compound & space group & case & functional & remark & ΔE_sub [eV] \\
\hline
orthorhombic ordered W₀.₇₅Mo₀.₂₅Si₂ & Pmmm, No. 47 & point defect Al_Si (next to 1 Mo, 5 Si and 4 W), 1/16 substitution & PBE & - & 0.12 \\
cubic SrTiO₃ & Pm-3m, No. 221 & point defect Ag_Sr, 1/8 substitution & PBEsol & doubtful & 7.89 \\
trigonal ordered Mg₀.₂₅Zn₀.₇₅O & P3m1, No. 156 & point defect Ga_Zn (site 5 of 6), 1/18 substitution & PBEsol & - & -0.28 \\
hexagonal ReFeAs & P-62m, No. 189 & point defect P_As (3-fold site), 1/9 substitution & PBE & - & -1.56 \\